Simulation summary

| Crystal | Space group | System | Functional | Remark | Result |
|---|---|---|---|---|---|
| InPt₆Mg₅ | Immm | - | r²SCAN | - | In-site Vzz -3.06 ×10²¹ V/m²; asymmetry parameter of the electric field gradient at In 0.27; absolute value of the nuclear quadrupole coupling constant of indium 57.2 MHz; highest In NQR frequency 9.48 MHz |
| Y₃GeC | Pnma | - | r²SCAN | - | average QTAIM atomic volume of Y 17.2 Å³; average QTAIM atomic volume of Ge 38.6 Å³; average QTAIM atomic volume of C 21.5 Å³ |
| Sn₂AgLiSe₄ | Fmm2 | - | r2SCAN+rVV10 | - | formation enthalpy -0.52 eV atom⁻¹ |
| Ga₃N₂ | P3m1 | - | r²SCAN | - | formation enthalpy -0.48 eV atom⁻¹ |
| AlW₂TiC₂ | P6₃/mmc | - | r²SCAN | - | N_3d(EF) of Ti in states/(eV·Ti atom) 0.35; N_5d(EF) of W in states/(eV·W atom) 0.98; N_3p(EF) of Al in states/(eV·Al atom) 0.13; N_2p(EF) of C in states/(eV·C atom) 0.090 |
| GaCu₂Zr₂ | Immm | - | r²SCAN | - | Zr-site Vzz -1.03 ×10²¹ V/m²; asymmetry parameter of the electric field gradient at Zr 0.55; absolute value of the nuclear quadrupole coupling constant of zirconium 4.40 MHz; highest Zr NQR frequency 1.25 MHz; Cu-site Vzz 2.17 ×10²¹ V/m²; asymmetry parameter of the electric field gradient at Cu 0.40 |
| Rb₂GeP₂ | Ibam | - | r2SCAN+rVV10 shifted to the HSE06 gap | - | calculated excess of the optical onset over the energy gap 0.43 eV; direct absorption edge (α = 10 μm⁻¹) 2.56 eV; 589 nm absorption coefficient due to k-conserving transitions 0.00 per μm; ideal solar cell efficiency for a 0.5 μm thick absorber with direct absorption only 12.5 % |
| SnPtSe | Pca2₁ | - | HSE | - | calculated smallest direct band-gap energy Eg,dir 0.90 eV |
| ilmenite-type zinc metastannate | R3̄ | P substituting for Zn, dopant: P, 12.5% | r²SCAN | - | lattice parameter a 5.322 Å; c-axis lattice parameter 14.36 Å; average nearest-neighbor distance at the 6-coordinate dopant site 2.232 Å; lattice volume change on a per-atom basis 3.017 % |
| FeNi14As | P4/mmm | - | r²SCAN | - | atomic volume 10.8 A^3/atom |
| TlZn₂CsSb₂ | P3̄m1 | - | r2SCAN+rVV10 | - | calculated energy band gap 0.52 eV |
| K2CdGeSe2S2 | Fmm2 | - | r2SCANh | - | ε(0) 8.4 |
| Al₂CuPtLa | P4/nmm | - | r²SCAN | - | real relative permittivity (n² − k²) at 633 nm -9.2; imaginary part of the dielectric function at 633 nm 12 |
| Ni₄YLa₃ | Pmm2 | - | r²SCAN | - | real relative permittivity (n² − k²) at 633 nm -0.19; imaginary part of the dielectric function at 633 nm 21 |
| Ga₄In₃SbAs₆ | Cm | - | PET-OMat-S (machine-learned potential) | - | elastic-constant Debye temperature TD 261.1 K |
| MoNbZr | Imma | - | r²SCAN | - | rigidity modulus 51.9 GPa; Young's modulus 141 GPa; Poisson's ratio 0.36; mass density 8.09 g/cm3; bulk modulus 169 GPa; elastic anisotropy (universal index) 0.06 |
| Al(111) on top of Ti₃AlN(111) | - | - | r2SCAN+rVV10 | - | W_sep 3.37 J m-2; shortest interatomic distance across the interface 2.61 Å; work function difference (Al minus Ti₃AlN) -0.53 eV |
| a-B₁₄.₈Si₁₄.₅Ca₉.₈O₆₀.₉ | - | - | r2SCAN with HSE06's shift | a learned potential made the glass | calculated optical band gap Eg from the Tauc plot 6.698 eV; n(633 nm) 1.547 |
| Sn₂Ba | P3̄m1 | - | HSE06+D3 | - | calculated energy band gap 0.00 eV |
| In3PAsSb | Pmm2 | neutral Sb-on-As antisite (site 1 of 2), 24-atom cell | r²SCAN | - | average nearest-neighbor outward relaxation at the defect site 0.124 Å; largest displacement of a host atom 0.144 Å |
| Rh₃Mg₂O₈ | C2/m | - | r²SCAN | - | rms displacement of Mg along the a axis at 298 K 0.080 Å; RMS atomic displacement (Mg, b axis, 298 K) 0.076 Å; root mean square atomic displacement (Mg, ∥ c, 298 K) 0.088 Å; rms displacement of Rh along the a axis at 298 K 0.071 Å; RMS atomic displacement (Rh, b axis, 298 K) 0.059 Å; root mean square atomic displacement (Rh, ∥ c, 298 K) 0.062 Å |
| Th₂N₃H | P3m1 | - | HSE | - | atomic volume 14.2 A^3/atom |
| TmCsS₂ | R3̄m | Mg substituting for Tm, at the defect's most favorable μ limit | r2SCAN+rVV10 with HSE06 band edges | - | E_form (EF at midgap) 0.52 eV |
| IrCoSr₃O₆ | C2/c | - | HSE | - | calculated smallest direct band-gap energy Eg,dir 1.74 eV |